Q: What does r2SCAN give for rhombohedral Sb<sub>2</sub>Te<sub>3</sub>?
A: The K<sub>0</sub> is 18 GPa.
Experiment gives it a bulk modulus of 44.8 GPa (single crystal).

Task: estimate the r2SCAN result for tetragonal AgGaS<sub>2</sub>.
Answer: K<sub>0</sub> 68 GPa
When it is measured, the bulk modulus is 66.8 GPa.